Sr5As3H (space group P63/mcm), (10-11) surface, ending in half a plane of Sr2H over As, from the bulk band edges; hybrid DFT (HSE06); E_vac − E_VBM 3.0 eV
Pd-Ag-Zn compound Pd4AgZn3 (space group Pmmm, no. 47); DFT (r2SCAN); modulus of rigidity (G) 46.6 GPa; tensile modulus 127 GPa; Poisson's ratio 0.36; D_calc 10.4 g/cm^3; incompressibility K 153 GPa; universal anisotropy 3.1
Ti-Fe-Ir compound TiFeIr2 (space group P4/mmm, no. 123); DFT (r2SCAN); avg. Bader vol. (Ti) 8.5 Å^3; avg. Bader vol. (Fe) 10.2 Å^3; avg. Bader vol. (Ir) 18.6 Å^3
ZnSeO3 (space group Pnma, no. 62), substitutional fluorine on the oxygen site (FO), 8d: 0.19, 0.08, 0.37; r²SCAN with HSE06 band edges; number of unpaired electrons in the +1 charge state 0.00; number of unpaired electrons in the 0 charge state 1; number of unpaired electrons in the -1 charge state 0.00
zirconium palladium silicide Zr3PdSi3 (space group C2/m, no. 12); DFT (r2SCAN); atomic volume 17 Å³ per atom
Sc-Ti-In compound Sc4TiIn3 (space group I4/mmm, no. 139); DFT (r2SCAN); atomic volume 22 Å³ per atom
lanthanum rhodium iridium silicide La2RhIr3Si4 (space group P-4m2, no. 115); DFT (r2SCAN); elastic constant C11 302 GPa; elastic constant C12 126 GPa; elastic constant C13 88.6 GPa; elastic constant C33 184 GPa; elastic constant C44 113 GPa; elastic constant C66 141 GPa
Co-Ni-Ga compound CoNi4Ga5 (space group P4/mmm, no. 123); DFT (r2SCAN); unscreened plasma energy of the conduction electrons 6.37 eV; minimum Drude plasma frequency over polarization directions 5.55 eV; lowest plasmon energy 17.89 eV; solar absorptance of an opaque sample 41 %; luminous transmittance T_lum for a 10 nm thin film 37 %; width of the hyperbolic region 0.00 eV